Simulation summary

Formula & Space group & Method & RPA reaction energy for release of solid S [eV per S atom] \\
\hline
Li$_2$TeS$_3$ & P2$_1$/c, #14 & the RPA on a reaction (on r2SCAN's orbitals) & 0.15 \\